{"compound": "1T-titanium diselenide", "space_group": "P-3m1", "system": "sheet, 1 layer thick", "method": "PBE+D3(BJ)", "cleavage energy Ecl [J m-2]": 0.6}
{"compound": "tantalum disulfide", "space_group": "R-3m", "system": "sheet, number of layers: 4", "method": "PBE+D3(BJ)", "cleavage energy Ecl [J m-2]": 0.6}
{"compound": "NiGaS2Br2", "space_group": "Pmm2", "system": "sheet, number of layers: 2", "method": "rVV10", "remark": "doubtful", "cleavage energy Ecl [J m-2]": 0.3}
{"compound": "2H-molybdenum ditelluride", "system": "sheet, number of layers: 3", "method": "rev-vdW-DF2", "cleavage energy Ecl [J m-2]": 0.4}
{"compound": "epsilon-indium monoselenide", "system": "sheet, number of layers: 2", "method": "PET-OMat-S+D3(BJ) (machine-learned potential)", "cleavage energy Ecl [J m-2]": 0.3}
{"compound": "Sb4Se3S3", "space_group": "P2/m", "system": "sheet, 1 layer thick", "method": "PBE+D3(BJ)", "cleavage energy Ecl [J m-2]": 0.4}
{"compound": "Sn2S2SeTe", "space_group": "Cm", "system": "sheet, 1 layer", "method": "LDA", "cleavage energy Ecl [J m-2]": 0.2}
{"compound": "GeSb2S2Te2", "space_group": "R3m", "system": "sheet, number of layers: 2", "method": "rVV10", "cleavage energy Ecl [J m-2]": 0.8}